DFT results

When triclinic Tl2MnAuBr6 [P1, #1] is calculated with r2SCAN+U+rVV10, the mean Mn spin moment together with the spin it induces in its surroundings is 4 Bohr magnetons.
We ran DFT (r2SCAN) on rhombohedral Rb2Na(CO3)2 [R-3m, #166] and found that its mean O spin moment together with the spin it induces in its surroundings is 0.17 Bohr magnetons.
When tetragonal TiPdZn [I4mm, #107] is calculated with DFT (r2SCAN), the mean Ti spin moment together with the spin it induces in its surroundings is 0.63 Bohr magnetons.
When MoF5 [C2/c] is calculated with r2SCAN+U+rVV10, the mean Mo spin moment together with the spin it induces in its surroundings is 1 Bohr magnetons.
We ran DFT (r2SCAN) on ZrTiSe3 [C2/m] and found that its mean Ti spin moment together with the spin it induces in its surroundings is 1.08 Bohr magnetons.
When β-CsCoO2 is calculated with DFT (r2SCAN), the mean Co spin moment together with the spin it induces in its surroundings is 3.58 Bohr magnetons.
When monoclinic Bi5Ru2O12 [C2/m, #12] is calculated with DFT (r2SCAN), the mean Ru spin moment together with the spin it induces in its surroundings is 2.25 Bohr magnetons.
We ran DFT (r2SCAN) on hexagonal Y3MnInS7 [P63, #173] and found that its mean Mn spin moment together with the spin it induces in its surroundings is 4.93 Bohr magnetons.
We ran r2SCAN+U on triclinic CuNiP2O7 [P-1, #2] and found that its mean Cu spin moment together with the spin it induces in its surroundings is 1 Bohr magnetons and its mean Ni spin moment together with the spin it induces in its surroundings is 2 Bohr magnetons.
We ran r2SCAN+U on cubic Cu3CdTi4O12 [Im-3, #204] and found that its mean Cu spin moment together with the spin it induces in its surroundings is 1 Bohr magnetons.
When Na2NiAlF7 weberite is calculated with r2SCAN+U, the mean Ni spin moment together with the spin it induces in its surroundings is 2 Bohr magnetons.
We ran DFT (r2SCAN) on monoclinic Li4RhSiO6 [C2, #5] and found that its mean Rh spin moment together with the spin it induces in its surroundings is 1 Bohr magnetons.
We ran r2SCAN+U on tetragonal HfGeVO6 [P42nm, #102] and found that its mean V spin moment together with the spin it induces in its surroundings is 1 Bohr magnetons.
When tetragonal Cr3Mn [P4/mmm, #123] is calculated with DFT (r2SCAN), the mean Mn spin moment together with the spin it induces in its surroundings is 3.55 Bohr magnetons.
We ran DFT (r2SCAN) on monoclinic Fe2VSe3 [P21/m, #11] and found that its mean V spin moment together with the spin it induces in its surroundings is 1.9 Bohr magnetons.
We ran DFT (r2SCAN) on tetragonal Zr2CrSi2 [P4/mbm, #127] (remark: With all its spins parallel, the crystal lies 13 meV per spin above this order in r2SCAN, which is far less than in the model. So its spins don't follow the model, and none of these values can be relied on) and found that its mean Cr spin moment together with the spin it induces in its surroundings is 2.64 Bohr magnetons.
We ran DFT (r2SCAN) on LaFeIn2 [Cmcm] and found that its mean Fe spin moment together with the spin it induces in its surroundings is 2.36 Bohr magnetons.
When monoclinic CrS6F2 [C2/m, #12] is calculated with r2SCAN+rVV10, the mean Cr spin moment together with the spin it induces in its surroundings is 4 Bohr magnetons.
When orthorhombic MnTeO4 [Cmmm, #65] is calculated with DFT (r2SCAN), the mean Mn spin moment together with the spin it induces in its surroundings is 4.73 Bohr magnetons.
We ran r2SCAN+U on cubic K2ZnMnF6 [Fm-3m, #225] and found that its mean Mn spin moment together with the spin it induces in its surroundings is 5 Bohr magnetons.
When monoclinic CsVP2O7 [P21/c, #14] is calculated with r2SCAN+U, the mean V spin moment together with the spin it induces in its surroundings is 2 Bohr magnetons.
We ran DFT (r2SCAN) on monoclinic TlCoCrSe3 [P21/m, #11] and found that its mean Co spin moment together with the spin it induces in its surroundings is 2.61 Bohr magnetons and its mean Cr spin moment together with the spin it induces in its surroundings is 2.91 Bohr magnetons.
We ran DFT (r2SCAN) on monoclinic Ba3CuRu2O9 [P21/m, #11] and found that its mean Cu spin moment together with the spin it induces in its surroundings is 0.81 Bohr magnetons and its mean Ru spin moment together with the spin it induces in its surroundings is 2.74 Bohr magnetons.
When tetragonal Cu2FeSiSe4 [I-42m, #121] is calculated with DFT (r2SCAN), the mean Fe spin moment together with the spin it induces in its surroundings is 4 Bohr magnetons.